{"compound": "NbS2H", "system": "sheet, two layers, parallel, S over H", "method": "rev-vdW-DF2", "binding energy of the two layers [J/m²]": 0.345}